DFT results

rhombohedral lutetium oxide bromide in R-3m was studied in r2SCAN+rVV10, where its electrons per atom (filled shells, Lu 5d) equals 1.3, its band centre from the valence band top (filled shells, Lu 5d) equals -2.83 eV, its electrons per atom (filled shells, Lu 4f) equals 14, its band centre from the valence band top (filled shells, Lu 4f) equals -2.53 eV, its electrons per atom (filled shells, O 2p) equals 4.9 and its band centre from the valence band top (filled shells, O 2p) equals -2.74 eV.

orthorhombic Ca2Mg5Ag5 in Pmmm was studied in DFT-r2SCAN, where its absorption of a small sphere in water (400 to 700 nm) equals 30 μm²/μm³ and its absorption of a small sphere in water (700 to 1350 nm) equals 2.3 μm²/μm³.